Simulation summary

We ran LDA on NaLiSc2Te4 in I-4, tetragonal and found that its enthalpy of formation is -0.93 eV/atom.
We ran PBEsol+SOC on Fe6BSi2 in P-62m, hexagonal and found that its calculated band gap Eg is 0.00 eV.
We ran r2SCAN on SrCaY4O8 in Amm2, orthorhombic and found that its V/N is 14.5 Å³ per atom.
When half-Heusler LiCdAs in F-43m is calculated with r2SCAN, the bulk/shear modulus ratio is 1.55, the longitudinal wave velocity is 4.33 km s⁻¹, the transverse elastic wave velocity vt is 2.55 km s⁻¹, the mean acoustic wave velocity is 2.82 km s⁻¹, the characteristic Debye temperature Θ is 307 K and the κ_min is 0.70 W m-1 K-1.
When Nb2RuCu3 in P63/mmc, hexagonal is calculated with HSE06 (remark: without LO-TO splitting), the top zone-centre optical mode is 349 cm-1.
When Y4Pt3Cu in Pmm2, orthorhombic is calculated with r2SCAN, the D(EF) with spin-orbit interaction is 0.61 per eV per atom and the atomization energy per atom with SOC is 5.53 eV/atom.
When Mg3Sr in Fm-3m is calculated with r2SCAN (remark: doubtful: the k-mesh, or the interpolation on it, may be too coarse), the electronic density of states near the Fermi level (within about 0.2 eV) is 0.590 states/eV per atom and the average electron speed at the Fermi level is 5.734 10⁵ m/s.
When CoIr4Ga3 in I4/mmm, tetragonal is calculated with r2SCAN, the net magnetic moment μ is 0.31 Bohr magnetons per atom.
When Ba3Ni2O6 in R-3c, rhombohedral is calculated with Slack's formula on r²SCAN+U's elastic constants, the κ_lat at room temperature from Slack's equation is 3.1 W m-1 K-1.
When LaMoO4 in I41/a, tetragonal is calculated with r²SCAN+U shifted to the HSE06 gap, the RI (long-wavelength limit) is 2.19, the ε_inf is 4.81, the real part of the complex refractive index at 589 nm is 2.24, the static electronic birefringence is 0.039, the birefringence Δn at 589 nm is 0.145 and the optical absorption edge at 1 μm⁻¹ (direct transitions only) is 1.80 eV.
We ran r2SCAN on Al2GeO4 in Ama2, orthorhombic and found that its constant-volume specific heat capacity at 298 K is 0.633 J/g·K.
We ran r²SCAN+rVV10 with HSE06 band edges on Fd-3m LaPt2(110) on Fd-3m La2Zr2O7(110) (remark: this method failed a lab check: a barrier's change between two metals on one substrate) and found that its Ec − EF at the interface is 1.33 eV and its EF − Ev at the interface is 4.22 eV.